| Compound | Space group | Case | Functional | Remark | Result |
|---|---|---|---|---|---|
| Sr3Pd2Al3 | Pnma | - | DFT-r2SCAN | - | states at the Fermi level 0.67 per eV per atom |
| Ba5Ti4TaO15 | Cmmm | - | DFT-HSE06 | - | calculated band gap 0.00 eV |
| Hf5ZrMnZn5 | Imm2 | - | DFT-PBEsol | - | density of states within about 0.4 eV of the Fermi level 0.503 states/eV per atom |
| α-Bi4(P2Se6)3 | - | wavelength: 630, thickness: 600, diameter: 10, bias: 0.5, gap: HSE06, bands: semilocal, electron mobility: 10 | AMSET (on r²SCAN's bands) | with an input set by hand | mobility of holes in the photodiode 3.3 cm²/(V s) |